Simulation summary

compound; space group; system; functional; remark; result
BAs3N; P-3, No. 147; -; DFT-r2SCAN; -; mean atomic volume 18 Å^3/atom
CuBiTe2; Pnma, No. 62; -; r2SCAN+rVV10; -; bulk elastic modulus 42 GPa
Ga3Al2AsSb4; R3m; -0.8% uniaxial strain along [0001]; DFT (LDA); -; electronic DOS in a window of about ±0.2 eV centered on the Fermi energy 0.045 states/eV per atom
PbIn2CaI6; R3, No. 146; -; DFT-r2SCAN; -; heat of formation -1.1 eV atom⁻¹
C26H34N4O6S2; P-1, No. 2; -; r2SCAN+rVV10 shifted to the HSE06 gap; -; "direct absorption onset at α = 1 μm⁻¹ 4.27 eV; computed energy difference ΔE (absorption onset minus band gap) 0.01 eV; direct absorption onset at α = 10 μm⁻¹ 4.31 eV; α at 589 nm (direct transitions only) 0.00 per μm; photovoltaic efficiency limit of a 0.5 μm film from direct optical transitions 0.0 %"
C3H9ClOPdS; P2_1/c, No. 14; -; r2SCAN+rVV10; -; "effective electron mass at 2° to the [101] direction 5.7 m0; electron mass parallel to the b-axis 12 m0; effective electron mass at 13° to the [10−1] direction 15 m0"
ordered Ge1.5Si1.5N4; R3, No. 146; -; GW (G0W0 from r2SCAN); -; computed minimum direct band gap 5.277 eV
MgGeAs2; I-42d; Ge vacancy, in the growth that favours it most; r2SCAN with HSE06 band edges; further charges may be stable; defect formation energy at mid-gap 1.92 eV
ordered GaAs0.875P0.125; F-43m, No. 216; phosphorus on the arsenic site, 4a site, fractional coordinates 0, 0, 0, growth limit where the defect forms most readily; r2SCAN with HSE06 band edges; -; defect formation energy at mid-gap 0.04 eV
IrAuS2; R-3m, No. 166; T = 600 K; DFT-r2SCAN; -; "median mean free path Λ of thermal energy carriers 56 nm; median speed of heat-carrying phonons 2.5 km s⁻¹; median lifetime of heat-carrying phonons 21 ps"
ErCoGe2; Cmcm; -; DFT-r2SCAN; -; "average Er Bader charge 1.65 e; average Co Bader charge -0.58 e; average Ge Bader charge -0.53 e"
ZnCdLiF6; P4_2nm, No. 102; -; DFT-r2SCAN; -; "Fermi-level DOS projected onto Cd 4d orbitals (per eV per Cd atom) 0.19; Fermi-level DOS projected onto Zn 3d orbitals (per eV per Zn atom) 0.44; Fermi-level DOS projected onto F 2p orbitals (per eV per F atom) 0.28"
Ga2CuLiTe4; I-4, No. 82; -; DFT-HSE06; -; computed energy gap 1.8 eV
AgZrVO5; C2/c; -; DFT-r2SCAN; -; inverse volume compressibility 35.0 GPa
YRu2Ge2; I4/mmm; on the lattice of CaRu2Ge2; MACE-MPA-0 (machine-learned potential); -; lowest ω_opt(Γ) (< 0 if imaginary) 71.01 cm-1
MoSTe; P-6m2, No. 187; -; DFT (LDA); -; lowest ω_opt(Γ) (< 0 if imaginary) 32.50 cm-1